DFT results

[vdW-DF3-opt1] F in I4/mmm: cell volume = 20.92 Å³, number of atoms in the cell = 2, volume per atom = 10.46 Å³
[r2SCAN] sodium thallium iodide Na3TlI4 in Cmmm, orthorhombic: conventional cell volume = 585.8 Å³, number of atoms in the cell = 16
[HSE06] Ir6Rh6TiAl3 in Fmm2: unit cell volume (64 atoms) = 880.5 Å³
[PBE] tantalum niobium boride TaNbB2 in Pmmn, orthorhombic: unit cell volume = 91.28 Å³, number of atoms in the cell = 8